a dielectric-dependent hybrid with spin–orbit coupling predicts that β-AlIn0.25Ga0.75O3/β-AlGaO3, coherently strained to (−201)-oriented β-AlGaO3 (remark: this method failed a lab check: barrier for holes) has a hole barrier from the first layer into the second of 0.223 eV.
a dielectric-dependent hybrid with spin–orbit coupling gives β-Ga2O3/β-AlIn0.25Ga0.75O3, coherently strained to (−201)-oriented β-AlIn0.25Ga0.75O3 (remark: this method failed a lab check: barrier for holes) a hole barrier from the first layer into the second of 0.025 eV.
a dielectric-dependent hybrid with spin–orbit coupling predicts that La0.5Bi0.5Al0.25Sc0.75O3/KTaO3 on SrTiO3(001) has a hole barrier from the first layer into the second of 1.21 eV, a theoretical first layer's gap of 3.63 eV and a theoretical second layer's gap of 3.85 eV.
a dielectric-dependent hybrid with spin–orbit coupling gives PbZrO3/Ba0.5Pb0.5ZrO3 on Ba0.5Pb0.5ZrO3(001) a hole barrier from the first layer into the second of 0.468 eV, a theoretical first layer's gap of 3.23 eV and a theoretical second layer's gap of 4.50 eV.
HSE06 with spin–orbit coupling gives SiGe (Ge content 87.5%)/GaPSb (Sb content 12.5%), coherently strained to (110)-oriented Si0.125Ge0.875 a hole barrier from the first layer into the second of 0.582 eV, a theoretical first layer's gap of 0.855 eV and a theoretical second layer's gap of 1.648 eV.
HSE06 with spin–orbit coupling predicts that AlAs/In0.3125Al0.5Ga0.1875P, coherently strained to (001)-oriented GaAs has a hole barrier from the first layer into the second of 0.158 eV, a theoretical first layer's gap of 1.971 eV and a theoretical second layer's gap of 2.069 eV.
HSE06 with spin–orbit coupling gives In0.125Al0.875N/AlN on Al0.375Ga0.625N(0001) (remark: this method failed a lab check: barrier for holes) a hole barrier from the first layer into the second of 0.066 eV.
a dielectric-dependent hybrid with spin–orbit coupling predicts that CaZrO3/SrTiO3, coherently strained to (001)-oriented CaZrO3 has a hole barrier from the first layer into the second of -0.793 eV, a theoretical first layer's gap of 6.155 eV and a theoretical second layer's gap of 3.340 eV.
a dielectric-dependent hybrid with spin–orbit coupling gives K0.5Na0.5NbO3/PbTi0.75Ge0.25O3, coherently strained to (001)-oriented PbTi0.75Ge0.25O3 a hole barrier from the first layer into the second of -0.980 eV, a theoretical first layer's gap of 3.105 eV and a theoretical second layer's gap of 2.546 eV.
a dielectric-dependent hybrid with spin–orbit coupling predicts that β-Al0.75In0.25GaO3/β-AlGaO3, coherently strained to (001)-oriented β-Ga2O3 (remark: this method failed a lab check: barrier for holes) has a hole barrier from the first layer into the second of 0.064 eV.
a dielectric-dependent hybrid with spin–orbit coupling gives PbHfO3/Sr0.5Pb0.5HfO3 on CaZrO3(001) a hole barrier from the first layer into the second of 0.0749 eV, a theoretical first layer's gap of 3.08 eV and a theoretical second layer's gap of 3.92 eV.
HSE06 with spin–orbit coupling gives InAs/Zn0.625Mg0.375Se0.5625Te0.4375, coherently strained to (110)-oriented InAs a hole barrier from the first layer into the second of 0.701 eV, a theoretical first layer's gap of 0.300 eV and a theoretical second layer's gap of 1.995 eV.